DFT (PBE) run on YVO3 [Pm-3m] (remark: not the ground state) finished: net magnetic moment = 1.11 μB/formula unit
r²SCAN+rVV10 run on tetragonal CdHgSe2 [I-42d, no. 122] finished: net magnetic moment = 0.00 μB per formula unit